r2SCAN+rVV10 with HSE06 band edges run on trigonal Ra2SrSe3 [#164], native Ra interstitial finished: unpaired electron count at charge +2 = 0.00, unpaired electron count at charge +1 = 1
r2SCAN+rVV10 with HSE06 band edges run on monoclinic AgInSeS [#9], In vacancy (remark: further charges may be stable) finished: unpaired electron count at charge +2 = 1, unpaired electron count at charge +1 = 0.00, unpaired electron count at charge 0 = 1, unpaired electron count at charge -1 = 0.00, unpaired electron count at charge -2 = 1